Simulation summary

Calculations on GaIrTi2 [F-43m] with DFT-r2SCAN yield a mean Bader charge (Ti) of 1.14 e, a mean Bader charge (Ir) of -2.16 e and a mean Bader charge (Ga) of -0.12 e. With DFT-r2SCAN, we obtain for Ca2MgSn9 [P4/mmm] a mean Bader charge (Ca) of 1.33 e, a mean Bader charge (Mg) of 1.52 e and a mean Bader charge (Sn) of -0.47 e. With DFT-r2SCAN, we obtain for Al3Au2Ba [C2/m] a mean Bader charge (Ba) of 1.30 e, a mean Bader charge (Au) of -2.62 e and a mean Bader charge (Al) of 1.31 e. Calculations on IrO4Pd [I4_1md] with DFT-r2SCAN yield a mean Bader charge (Pd) of 1.49 e, a mean Bader charge (Ir) of 1.99 e and a mean Bader charge (O) of -0.87 e. With r2SCAN+rVV10, we obtain for C12H18 [R-3] a mean Bader charge (C) of -0.03 e and a mean Bader charge (H) of 0.02 e. Calculations on La4NZn2 [C2/m] with DFT-r2SCAN yield a mean Bader charge (La) of 1.05 e, a mean Bader charge (Zn) of -1.20 e and a mean Bader charge (N) of -1.80 e. With DFT-r2SCAN, we obtain for B14CrMg [Imma] a mean Bader charge (Mg) of 1.71 e, a mean Bader charge (Cr) of 1.15 e and a mean Bader charge (B) of -0.20 e. Calculations on Li2PdTeO6 [R3] with DFT-r2SCAN yield a mean Bader charge (Li) of 0.91 e, a mean Bader charge (Pd) of 1.50 e, a mean Bader charge (Te) of 3.36 e and a mean Bader charge (O) of -1.12 e. With DFT-r2SCAN, we obtain for CaAg2Ga [Pnma] a mean Bader charge (Ca) of 1.40 e, a mean Bader charge (Ag) of -0.61 e and a mean Bader charge (Ga) of -0.19 e. Calculations on La3PtRh [P2_1/m] with DFT-r2SCAN yield a mean Bader charge (La) of 1.20 e, a mean Bader charge (Rh) of -1.64 e and a mean Bader charge (Pt) of -1.97 e. Calculations on Ta4V9 [R-3m] with DFT-r2SCAN yield a mean Bader charge (Ta) of 0.03 e and a mean Bader charge (V) of -0.01 e. Calculations on C2S2Ti3Zr [P3m1] with DFT-r2SCAN yield a mean Bader charge (Zr) of 1.77 e, a mean Bader charge (Ti) of 1.66 e, a mean Bader charge (C) of -2.06 e and a mean Bader charge (S) of -1.32 e. Calculations on MgSc2Zn3 [P-3m1] with DFT-r2SCAN yield a mean Bader charge (Sc) of 1.42 e, a mean Bader charge (Mg) of 1.54 e and a mean Bader charge (Zn) of -1.46 e. With r2SCAN+U, we obtain for Cr3NiO24S6 [R3] a mean Bader charge (Ni) of 1.51 e, a mean Bader charge (Cr) of 2.08 e, a mean Bader charge (S) of 4.14 e and a mean Bader charge (O) of -1.36 e. Calculations on Pd5Se4 [P2_1/c] with DFT-r2SCAN yield a mean Bader charge (Pd) of 0.14 e and a mean Bader charge (Se) of -0.17 e. Calculations on Br10NaPu4 [I4/m] with r2SCAN+U yield a mean Bader charge (Na) of 0.90 e, a mean Bader charge (Pu) of 1.66 e and a mean Bader charge (Br) of -0.75 e. Calculations on Bi2Hf2Ti3 [C2/m] with DFT-r2SCAN yield a mean Bader charge (Hf) of 0.44 e, a mean Bader charge (Ti) of 0.69 e and a mean Bader charge (Bi) of -1.47 e. With DFT-r2SCAN, we obtain for CaMg8Pd4 [I4/mmm] a mean Bader charge (Ca) of 1.33 e, a mean Bader charge (Mg) of 1.30 e and a mean Bader charge (Pd) of -2.92 e. Calculations on TiTa3Mo4 [P4/mmm] with DFT-r2SCAN yield a mean Bader charge (Ti) of 1.19 e, a mean Bader charge (Ta) of 0.48 e and a mean Bader charge (Mo) of -0.66 e. Calculations on LaNi2Ga2 [I4/mmm] with DFT-r2SCAN yield a mean Bader charge (La) of 1.53 e, a mean Bader charge (Ni) of -0.53 e and a mean Bader charge (Ga) of -0.24 e. Calculations on As2Ga2K2O7 [Imm2] with DFT-r2SCAN yield a mean Bader charge (K) of 0.89 e, a mean Bader charge (Ga) of 1.94 e, a mean Bader charge (As) of 1.73 e and a mean Bader charge (O) of -1.30 e. With DFT-r2SCAN, we obtain for monoclinic praseodymium scandium borate a mean Bader charge (Pr) of 2.32 e, a mean Bader charge (Sc) of 2.18 e, a mean Bader charge (B) of 2.42 e and a mean Bader charge (O) of -1.55 e. Calculations on F11Nb2Pb [Ibam] with DFT-r2SCAN yield a mean Bader charge (Pb) of 1.73 e, a mean Bader charge (Nb) of 2.98 e and a mean Bader charge (F) of -0.70 e. With DFT-r2SCAN, we obtain for Ni5Sr2Zn12 [R-3m] a mean Bader charge (Sr) of 1.31 e, a mean Bader charge (Ni) of -0.32 e and a mean Bader charge (Zn) of -0.08 e. With DFT-r2SCAN, we obtain for CuS4SbSn [Imma] a mean Bader charge (Cu) of 0.62 e, a mean Bader charge (Sn) of 1.58 e, a mean Bader charge (Sb) of 1.29 e and a mean Bader charge (S) of -0.87 e. Calculations on FeCoAlSi [Pmmm] with DFT-r2SCAN yield a mean Bader charge (Fe) of -1.10 e, a mean Bader charge (Co) of -1.25 e, a mean Bader charge (Al) of 2.23 e and a mean Bader charge (Si) of 0.12 e. Calculations on theta-CuGa2 [P4/mmm] with DFT-r2SCAN yield a mean Bader charge (Cu) of -0.23 e and a mean Bader charge (Ga) of 0.12 e. Calculations on AgO6UV [P2_1/c] with DFT-r2SCAN yield a mean Bader charge (Ag) of 0.80 e, a mean Bader charge (U) of 3.05 e, a mean Bader charge (V) of 2.28 e and a mean Bader charge (O) of -1.02 e. With DFT-r2SCAN, we obtain for Mo2Ni3Pt4 [C2/m] a mean Bader charge (Mo) of 1.12 e, a mean Bader charge (Ni) of 0.08 e and a mean Bader charge (Pt) of -0.62 e. Calculations on BiPd4Pt4 [I4/mmm] with DFT-r2SCAN yield a mean Bader charge (Pd) of -0.02 e, a mean Bader charge (Pt) of -0.20 e and a mean Bader charge (Bi) of 0.88 e. With r2SCAN+rVV10, we obtain for Ag3Cl6I2Sb [C2/m] a mean Bader charge (Ag) of 0.51 e, a mean Bader charge (Sb) of 2.22 e, a mean Bader charge (I) of -0.30 e and a mean Bader charge (Cl) of -0.53 e. Calculations on Fr4Np3O17Si4 [C2/m] with r2SCAN+U yield a mean Bader charge (Fr) of 0.90 e, a mean Bader charge (Np) of 2.76 e, a mean Bader charge (Si) of 3.31 e and a mean Bader charge (O) of -1.48 e.